Simulation summary

Task: estimate the PBEsol result for half-Heusler SnIrNb.
Answer: cell volume V (Z = 4) 234.2 Å³

Task: estimate the r²SCANh result for Heusler InHfPd2.
Answer: cell volume V 279.2 Å³ and number of formula units Z 4

Q: What does PET-MAD-S 1.6 (machine-learned potential) give for Ge9Sn (space group I-4)?
A: The cell volume V is 482.7 Å³ and the number of formula units Z is 2.

Task: estimate the PBE+D3(BJ) result for Hf3S3Te2Se (space group P31m).
Answer: cell volume V 221.4 Å³ and number of formula units Z 1

Q: What does r²SCAN+rVV10 give for tetragonal Zn4MgTe5 (space group No. 82)?
A: The cell volume V is 582.6 Å³ and the number of formula units Z is 2.

Q: What does MACE-MPA-0 (machine-learned potential) give for Na2FeCdAs2 (space group P-4m2)?
A: The cell volume V is 128.5 Å³ and the number of atoms in the cell is 6.

Q: What does PBEsol give for hexagonal InTaTiC (space group No. 187)?
A: The cell volume V (8 atoms) is 118.9 Å³.

Q: What does r2SCAN give for Ca2Tl3InN (space group R3m)?
A: The cell volume V (hexagonal axes) is 525.6 Å³, the number of atoms in the cell is 21 and the volume per atom is 25.03 Å³.

Task: estimate the r²SCAN+rVV10 result for Y4P2Se (space group R-3m).
Answer: cell volume V (hexagonal axes, Z = 3) 528.4 Å³

Task: estimate the vdW-DF2 result for trigonal WNb2Zr3N6 (space group No. 156).
Answer: cell volume V 144.5 Å³ and number of atoms in the cell 12

Task: estimate the r2SCAN result for hexagonal Ni3Fe2La (space group No. 191).
Answer: cell volume V (Z = 1) 89.28 Å³

Q: What does PBEsol give for tetragonal Rh2MoTi3 (space group No. 123)?
A: The cell volume V is 88.28 Å³ and the number of atoms in the cell is 6.

Q: What does r2SCAN give for tetragonal Ag2LaSi2 (space group No. 139)?
A: The cell volume V (10 atoms) is 197.8 Å³.

Q: What does PET-MAD-S 1.6 (machine-learned potential) give for tetragonal MoV2Si2 (space group No. 127)?
A: The cell volume V is 134.9 Å³ and the number of atoms in the cell is 10.

Task: estimate the LDA result for WNb2 (space group P-3m1).
Answer: cell volume V (Z = 1) 49.25 Å³

Q: What does r2SCAN give for Ba3CuGa4 (space group Pmmn)?
A: The cell volume V (Z = 2) is 464.6 Å³.

Task: estimate the r²SCAN+rVV10 result for AuGaTiS4 (space group P21/c).
Answer: cell volume V 610.7 Å³ and number of atoms in the cell 28

Task: estimate the PBE result for elpasolite ScKCs2Cl6 (space group No. 225).
Answer: cell volume V (Z = 4) 1356 Å³

Q: What does PBEsol give for trigonal W3Ta2C2N3 (space group No. 156)?
A: The cell volume V (Z = 1) is 104.3 Å³ and the volume per atom is 10.43 Å³.

Task: estimate the r2SCAN result for RbNa2Cu3As2 (space group R-3m).
Answer: cell volume V (hexagonal axes) 518.2 Å³, number of atoms in the cell 24 and volume per atom 21.59 Å³

Task: estimate the r2SCAN result for orthorhombic HfPbO3 (space group No. 62).
Answer: cell volume V 277.8 Å³ and number of formula units Z 4

Q: What does optB88-vdW give for CsCl-type RhAl?
A: The cell volume V is 27.02 Å³, the number of formula units Z is 1 and the volume per atom is 13.51 Å³.

Q: What does PBEsol give for orthorhombic Ti2HfBa3O9 (space group No. 38)?
A: The cell volume V is 400.1 Å³ and the number of formula units Z is 2.

Q: What does PBE give for cubic RhAsO (space group No. 198)?
A: The cell volume V is 164.2 Å³ and the number of formula units Z is 4.